PdSi3 (Pmmn) by GGA-PBEsol → unit cell volume (8 atoms) 117.8 Å³
Hf2Ir (I4/mcm) by r²SCAN → unit cell volume 238.0 Å³, number of formula units Z 4, volume per atom 19.83 Å³
zircon-type NdO4V by PBE+D3 → unit-cell volume (24 atoms) 349.7 Å³
Bi2GeO5 (Cmc21) by r²SCAN → unit cell volume (Z = 4) 468.7 Å³